Simulation summary

1. Cd₄AsPCl₂ (P1): PET-OMat-S+D3(BJ) (machine-learned potential) volume of the unit cell 452.3 Å³, number of formula units Z 2, volume per atom 28.27 Å³
2. ordered CdS₀.₂Te₀.₂Se₀.₆ (P1): DFT (r2SCAN) volume of the unit cell (10 atoms) 292.7 Å³
3. Bi₃RuSc₂O₉ (P-3m1): SevenNet-l3i5 (machine-learned potential) volume of the unit cell (Z = 1) 202.4 Å³
4. NaLaTi₂Se₆ (Amm2): rSCAN volume of the unit cell 508.6 Å³, number of atoms in the cell 20, volume per atom 25.43 Å³
5. CaH12O6Br2 (P321): MACE-MPA-0 (machine-learned potential) volume of the unit cell (Z = 1) 238.3 Å³, volume per atom 11.35 Å³
6. CdF2 (P42/mnm): r²SCAN+D4 volume of the unit cell 90.92 Å³, number of atoms in the cell 6
7. B1 yttrium nitride: PW91 volume of the unit cell (8 atoms) 117.8 Å³
8. Ba5BiMo4O8F21 (P1): DFT (r2SCAN) volume of the unit cell 592.0 Å³, number of atoms in the cell 39